r²SCAN+rVV10 predicts that P6$_{3}$/mmc WS$_{2}$(0001) deposited on R-3m RbDyS$_{2}$(0001) has a work of separation of 0.27 J/m², a shortest distance across of 3.44 Å and an interface dipole of 2.47 eV.
r²SCAN predicts that Zr$_{2}$Ru in P4/mmm has a resistivity times mean free path along worst axis of 21.2 ×10⁻¹⁶ Ω m².
r²SCAN predicts that monoclinic cesium rubidium osmium oxide (Cs2RbOsO4) in C2, no. 5 has a mean Bader basin volume (Cs) of 33.2 Å³, a mean Bader basin volume (Rb) of 26.0 Å³, a mean Bader basin volume (Os) of 19.6 Å³ and a mean Bader basin volume (O) of 16.6 Å³.
r²SCAN gives SrNi$_{4}$Sb$_{12}$ in Im-3 a unscreened plasma energy of free electrons of 3.73 eV, a lowest plasmon of 15.55 eV, a sunlight absorbed by an opaque piece of 38 %, a daylight through a 10 nm film of 18 % and a mean interband ε2 from 800 to 2500 nm of 40.
DD-RSH-CAM gives antisite Ti on the Pb sublattice in tetragonal PbTiO$_{3}$ in P4mm (remark: further charges may be stable) a zero phonon line (electron capture at charge +2) of 2.38 eV, a relaxation energy (electron capture at charge +2) of 1.02 eV, a mean phonon energy (electron capture at charge +2) of 84 meV, a lower bound on the Huang Rhys factor (electron capture at charge +2) of 12.2, a classical barrier to nonradiative capture (electron capture at charge +2) of 0.45 eV and an emission peak if radiative (electron capture at charge +2) of 1.36 eV.
PET-MAD-S 1.6 (machine-learned potential) gives ordered Sc$_{0.5}$Al$_{0.5}$N in P4/mmm a lowest optical phonon at the zone centre (negative if imaginary) of 171.3 cm⁻¹.
r²SCAN+rVV10 gives RbSrNpBr$_{6}$ in P-31c a distance to the next valence band of its spin of 0.00 eV and a distance to the valence top of the other spin of 2.17 eV.
r²SCAN shifted to the HSE06 gap gives ordered Ba$_{0.25}$Sr$_{0.75}$SnO$_{3}$ in Pm a refractive index at 589 nm (nearly perpendicular to the ab plane) of 1.98, a refractive index at 589 nm (along b) of 1.99 and a refractive index at 589 nm (at 4° from a) of 1.99.
r²SCAN+U gives GdCrVO6 in Cc a mean Bader basin volume (Gd) of 14.8 Å³, a mean Bader basin volume (Cr) of 6.7 Å³, a mean Bader basin volume (V) of 6.2 Å³ and a mean Bader basin volume (O) of 13.0 Å³.
r²SCAN predicts that InGaN2 in Pna21 has a density of 6.63 g/cm³, an energy above competing phases of 16 meV/atom and a cohesive energy of 4.06 eV/atom.
r²SCAN gives spinel MnCr2S4 in Fd-3m a mean field temperature of 147 K and a Curie Weiss temperature of 37 K. Experimentally, it has a Curie-Weiss temperature of -10 K (spinel, magnetic susceptibility).
GGA-PBEsol gives LiGeNO in Pmmn (remark: doubtful) a hole mass (harmonic mean over directions) of 0.753 m_e.
HSE06+D3 predicts that InS in Fmm2 has a density of 4.490 g/cm³, a mean distance to the nearest neighbour of 2.514 Å, a lattice constant a of 3.883 Å, a lattice constant b of 16.74 Å, a lattice constant c of 6.685 Å and a mean distance from the In site to its first shell of neighbours of 2.514 Å. Experimentally, InS (orthorhombic, Pnnm) has a density of 5.2 g/cm³ (298 K).
r²SCAN+U gives LiHf$_{2}$VF$_{11}$ in C2/m a hole mass (along b) of 39 m_e.
PBEsol+DMFT gives RuCo$_{3}$Ni in R3m a largest lasting moment of a d shell in the paramagnet of 0.886 μB, a largest instantaneous moment of a d shell of 1.656 μB and a mass enhancement of the quasiparticles of 2.045.
r²SCAN gives ordered BaZr$_{0.5}$Ti$_{0.5}$O$_{3}$ in Fm-3m a highest mode slope of 7.0 cm-1/GPa, a highest mode Gruneisen parameter of 1.55, a least Gruneisen parameter of modes from 50 cm-1 of -0.6 and a bulk modulus of 172 GPa.
r²SCAN gives ordered CuTe$_{0.5}$Se$_{0.5}$S in Cmc2$_{1}$ a band centre from the valence band top (filled shells, Se 4p) of -3.45 eV, an electrons per atom (filled shells, S 3p) of 4.7 and a band centre from the valence band top (filled shells, S 3p) of -4.34 eV.
r²SCAN+rVV10 predicts that BaTe$_{2}$ (101) in I4/mcm (Te termination above Ba) has a tensile surface stress averaged over directions of 0.4 N/m.
r²SCAN+rVV10 with HSE06 band edges gives Cmcm Sr3Sn2O7(100) on I-4 ZnAl2Se4(100) a valence offset (film less substrate) of 1.91 eV and a conduction offset (film less substrate) of 2.81 eV.
r²SCAN+D3(BJ) predicts that sudovikovite (PtSe$_{2}$) (+1.5% axial strain in the [11-20] direction) has a lowest optical phonon at the zone centre (negative if imaginary) of 172.4 cm⁻¹.
r²SCAN shifted to the HSE06 gap + spin-orbit coupling predicts that Pb(OH)I in Pnma has a refractive index at 589 nm (along a) of 2.48, a refractive index at 589 nm (along b) of 2.54 and a refractive index at 589 nm (along c) of 2.65.
r²SCAN predicts that NbV$_{2}$Sn in Ama2 has a density of states within about 0.2 eV of the Fermi level of 1.174 states/eV per atom.
WC gives CsRb2TlCl6 in R3 a lowest optical phonon at the zone centre (negative if imaginary) of 37.13 cm⁻¹.
r²SCAN gives Sr2Au3Sn4Ge in P-4m2 a reflectance (450 nm) of 53 %, a reflectance (550 nm) of 54 %, a reflectance (633 nm) of 55 % and a reflectance (650 nm) of 55 %.
HSE06 + spin-orbit coupling predicts that Ba$_{2}$Bi$_{2}$O$_{2}$Se$_{3}$ in C2/m has a undoped Seebeck coefficient (best conducting, 900 K) of -417 μV/K, a undoped Seebeck coefficient (second, 900 K) of 914 μV/K and a undoped Seebeck coefficient (third, 900 K) of 812 μV/K.
HSE06 predicts that CsK$_{5}$O in C2/c has a calculated band gap of 0.00 eV.
r²SCAN predicts that ordered AgIn$_{0.5}$Al$_{0.5}$SeS in C2 has a shear modulus of 15 GPa and a Young's modulus of 42 GPa.
r²SCAN+rVV10 predicts that ZrSnO$_{3}$ in R-3 (T = 300 K) has a cubic forces at classical thermal displacements percent of harmonic of 16, a four phonon percent of heat carrying phonons scattering of 5 and a tunnelling percent of conductivity of 2.
r²SCAN + spin-orbit coupling predicts that 2H-MoTe$_{2}$ in P6$_{3}$/mmc has a valence spin splitting of 0.00 meV, a valence spin splitting coefficient α of 0.00 eV Å, a conduction spin splitting of 0.00 meV and a conduction spin splitting coefficient α of 0.00 eV Å.
r²SCAN+rVV10 predicts that Sc$_{2}$BiSe in P6$_{3}$/mmc has a density of 6.62 g/cm³, a cohesive energy of 4.70 eV/atom and a states at Fermi level of 0.558 per eV per atom.
PET-OMat-S (machine-learned potential) predicts that Fe$_{6}$Co$_{2}$MnNi in P4mm (P4mm-ordered, unlike-pair fraction 0%) has a volume of 11.4 Å³ per atom.
r²SCAN gives Aurivillius-phase Bi$_{2}$W$_{2}$O$_{9}$ in Pbcn a calculated least direct gap of 2.87 eV and a calculated band gap with spin-orbit coupling of 2.73 eV. When Bi2W2O9 (aurivillius-like) is measured, the band gap is 3.0 eV.